First-principles data

L12 Cu3Pd by MACE-MPA-0 (machine-learned potential) -> conventional cell volume (Z = 1) 51.67 Å³
Nb10Pb7 (space group P-31m) by r²SCAN+SOC -> conventional cell volume 359.0 Å³, number of formula units Z 1